First-principles data

crystal  symmetry  theory  result
Ba6MgAu  I4/mmm  PET-OMat-S (machine-learned potential)  volume of the unit cell 804.1 Å³; number of atoms in the cell 16
B1 PbSe  -  GFN1-xTB (tight binding)  volume of the unit cell (8 atoms) 207.8 Å³
CsAg3Br4  Pm-3m  DFT (LDA)  volume of the unit cell 219.5 Å³; number of formula units Z 1; volume per atom 27.43 Å³
NaMgPO4  Pc  r2SCAN+rVV10  volume of the unit cell (14 atoms) 194.7 Å³